First-principles data

GGA-PBE gives CrMnK2Se4 [I-4] a unit cell volume of 480.5 Å³ and a number of atoms in the cell of 16.
r²SCAN predicts that Ga2InSc2N5 [I4mm] has a unit cell volume of 219.6 Å³ and a number of formula units Z of 2.
rVV10 gives C15H10Te2 [P-1] a unit cell volume of 627.2 Å³ and a number of formula units Z of 2.
GGA-PBEsol predicts that Mn2HfAs2 [I4/mmm] has a unit cell volume (Z = 2) of 145.7 Å³.
GGA-PBEsol gives SnPd2BaSb [P4/nmm] a unit cell volume (10 atoms) of 235.5 Å³ and a volume per atom of 23.55 Å³.
r²SCAN predicts that AlHgAgTe3 [Cm] has a unit cell volume (12 atoms) of 387.9 Å³.
GFN1-xTB (tight binding) predicts that InGaN2 [R3m] has a unit cell volume (hexagonal axes) of 179.2 Å³ and a number of formula units Z of 3.
DFT-LDA predicts that Cd4S2TeSe [P4mm] has a unit cell volume (8 atoms) of 184.6 Å³.
MS0 gives GaAgMgCa [F-43m] a unit cell volume of 342.3 Å³ and a number of formula units Z of 4.
AM05 predicts that Zn3La2Ca [P4/mmm] has a unit cell volume (6 atoms) of 148.7 Å³ and a volume per atom of 24.78 Å³.
GGA-PBEsol gives Ti2Ag [I4/mmm] a unit cell volume (6 atoms) of 99.60 Å³ and a volume per atom of 16.60 Å³.
r2SCAN+U gives KNaFeO3 [Cmcm] a unit cell volume (Z = 4) of 334.6 Å³.
r²SCAN gives AlOsMoSi2 [I4mm] a unit cell volume of 135.4 Å³ and a number of formula units Z of 2.
GGA-PBEsol predicts that Hg4SeS3 [P-43m] has a unit cell volume of 211.0 Å³ and a number of formula units Z of 1.
DFT-LDA predicts that AuI [P42/ncm] has a unit cell volume of 236.3 Å³ and a number of formula units Z of 4.
vdW-DF-cx predicts that Sn6NiCo2 [P-3m1] has a unit cell volume of 178.9 Å³ and a number of formula units Z of 1.